First-principles data

MnFeSi2 (P21), (010) facet by r²SCAN (remark: on the MnSi side of (010), nearest to Mn and Si) → energy of NH3's fragments side by side in r2SCAN -0.09 eV